Computed values

NiPO4 in I41md; WC (remark: another spin order may be lower); total magnetic moment: 1.00 μB per formula unit
K5Au4Cl in R-3m; r2SCAN meta-GGA; magnetic moment: 0.00 μB/formula unit
Ac2CoPuO8 in P-1, no. 2; r²SCAN+U; magnetic moment per formula unit: 3.0 μB
C20H18N4NiO6 in P-1, no. 2; r²SCAN+rVV10; net magnetic moment: 2.00 μB per formula unit
MgCd4Se5 in I-4, no. 82; r²SCAN+rVV10; net moment: 0.00 μB per formula unit
NdSH in P4/nmm, no. 129; revM06 (remark: another spin order may be lower); magnetic moment per formula unit: 3.0 μB
BaNiO3 in P63cm; r2SCAN meta-GGA; magnetic moment: 0.00 μB per formula unit
Ba2CrO4 in I4/mmm, no. 139; AM05 (remark: another spin order may be lower); total spin moment per formula unit: 1.99 μB
Ni3Zr4S8 in Cm, no. 8; r2SCAN meta-GGA; total spin moment per formula unit: 0.00 μB
Sc2Ni2SnTe in P-4m2, no. 115; DFT (PBE); magnetic moment: 0.00 μB/formula unit
VPt2Se3Te3 in P3m1; DFT-LDA (remark: another spin order may be lower); magnetic moment per formula unit: 1.49 μB
Tb32ZnPo31 in Pm-3m, no. 221; r²SCAN+rVV10 (remark: 4f moments left out); magnetic moment per formula unit: 0.00 μB
Co5Ga3Ge2 in Cmcm; r2SCAN meta-GGA; net magnetic moment per formula unit: 0.00 μB
KV2Br2Cl4 in C2; HSE06 hybrid DFT (remark: another spin order may be lower); net moment: 5.00 μB per formula unit
YMoB4 in Pbam; r²SCAN+rVV10; net moment: 0.00 μB/formula unit
CaY5P4 in P-3m1; DFT (PBEsol); net moment: 0.00 μB/formula unit